First-principles data

We ran DFT (PBEsol) on HfAlSe [P4/nmm] and found that its volume of the conventional unit cell (Z = 2) is 113.0 Å³ and its volume per atom is 18.83 Å³.
We ran r²SCAN+rVV10 on CsInSe$_2$ [C2/c] and found that its volume of the unit cell is 2254 Å³ and its number of formula units Z is 16.
We ran r²SCAN+rVV10 on B33 NiTi [Cmcm] and found that its conventional cell volume (8 atoms) is 107.1 Å³.
We ran DFT (r2SCAN) on Th$_4$B$_2$C$_4$O [C2/m] and found that its cell volume (Z = 2) is 332.6 Å³ and its volume per atom is 15.12 Å³.
When PtBe$_2$ [Fd$\bar{3}$m] is calculated with DFT (PBE), the volume of the unit cell (24 atoms) is 247.0 Å³.
When In$_2$S$_2$Se [Cc] is calculated with DFT (PBEsol), the conventional cell volume is 539.5 Å³ and the number of atoms in the cell is 20.
We ran vdW-DF-cx on Mg4ZnS3Se2 [R3m] and found that its unit cell volume (hexagonal axes) is 722.2 Å³, its number of formula units Z is 3 and its volume per atom is 24.07 Å³.
When PtMn3 [Pm-3m] is calculated with rVV10 (remark: not the ground state), the unit cell volume (Z = 1) is 49.37 Å³.